Within HSE06 hybrid DFT, the Ta-Ru-Co-Ga compound TaRuCoGa (space group No. 216) (remark: other calculations of this phase find no net moment) is found to have a net magnetic moment per formula unit of 1.0 μB.
Within HSEsol, the Ru-Ni compound Ru$_{2}$Ni$_{3}$ (space group No. 12) (remark: another spin order may be lower) is found to have a net magnetic moment per formula unit of 3.32 μB.
Within r2SCAN meta-GGA, PrMn2As3O12 (space group P2) (remark: 4f moments left out) is found to have a net magnetic moment per formula unit of 0.00 μB.
Within r2SCAN+rVV10, the vanadium molybdenum selenide V$_{2}$MoSe$_{6}$ (space group No. 194) (remark: the magnetic order is undecided) is found to have a net magnetic moment per formula unit of 2.13 μB.
Within r2SCAN+rVV10, ScH$_{2}$I (space group No. 36) is found to have a net magnetic moment per formula unit of 0.00 μB.
Within DFT (PBEsol), the chromium rhenium carbide Cr$_{3}$Re$_{2}$C$_{4}$ (space group No. 160) is found to have a net magnetic moment per formula unit of 0.00 μB.
tetragonal Li2PrGaS4 (space group #121) was studied in r2SCAN meta-GGA (remark: 4f moments left out), where its net magnetic moment per formula unit equals 0.00 μB.
Ag2MnGaSe4 (space group C2) was studied in DFT (PBEsol) (remark: another spin order may be lower), where its net magnetic moment per formula unit equals 4.0 μB.
the potassium mercury manganese chloride KHgMn$_{2}$Cl$_{8}$ (space group No. 2) was studied in r2SCAN+U+rVV10, where its net magnetic moment per formula unit equals 9.0 μB.
rhombohedral CrAlH6 (space group #148) was studied in BEEF-vdW (remark: another spin order may be lower), where its net magnetic moment per formula unit equals 3.00 μB.
Within N12, BaIrAlO6 (space group P-31m) is found to have a net magnetic moment per formula unit of 0.22 μB.
the Ni-Al-Sn compound Ni$_{4}$Al$_{3}$Sn (space group No. 123) was studied in r2SCAN meta-GGA, where its net magnetic moment per formula unit equals 0.00 μB.
CdZnSn2GeTe3Se2 (space group P3m1) was studied in r2SCAN meta-GGA, where its net magnetic moment per formula unit equals 0.00 μB.
Within AM05+U, the calcium iron ruthenium selenide Ca$_{3}$FeRuSe$_{8}$ (space group No. 160) (remark: another spin order may be lower) is found to have a net magnetic moment per formula unit of 3.88 μB.
Within r2SCAN+U, the magnesium iron chromium oxide MgFeCrO$_{4}$ (space group No. 74) is found to have a net magnetic moment per formula unit of 2.00 μB.
the W-Cr-Fe compound W$_{2}$Cr$_{3}$Fe (space group No. 38) was studied in optB88-vdW (remark: another spin order may be lower), where its net magnetic moment per formula unit equals 2.09 μB.
Within r2SCAN meta-GGA, the Mn-Co-Ga compound Mn$_{2}$Co$_{5}$Ga$_{3}$ (space group No. 166) is found to have a net magnetic moment per formula unit of 0.00 μB.
Within r2SCAN+rVV10, the cobalt aluminum germanide CoAl$_{6}$Ge$_{2}$ (space group No. 189) is found to have a net magnetic moment per formula unit of 0.00 μB.
Within r2SCAN+U, Y2NiSiO6 (space group Pna21) is found to have a net magnetic moment per formula unit of 0.00 μB.
the Hf-Nb-Mn-Al compound Hf$_{2}$NbMn$_{8}$Al (space group No. 156) was studied in r2SCAN meta-GGA, where its net magnetic moment per formula unit equals 0.00 μB.
Ti$_{6}$V$_{2}$FePt$_{3}$N$_{3}$ (space group No. 12) was studied in HSE06 hybrid DFT (remark: another spin order may be lower), where its net magnetic moment per formula unit equals 5.5 μB.
the barium rhodium fluoride BaRh$_{2}$F$_{12}$ (space group No. 2) was studied in rVV10 (remark: other calculations of this phase find no net moment), where its net magnetic moment per formula unit equals 4.00 μB.
Within r2SCAN meta-GGA, the Sr-Pt compound Sr$_{3}$Pt$_{2}$ (space group No. 148) is found to have a net magnetic moment per formula unit of 0.00 μB.
Mn$_{2}$I$_{5}$Cl (space group No. 6) was studied in r2SCAN+U+rVV10, where its net magnetic moment per formula unit equals 0.00 μB.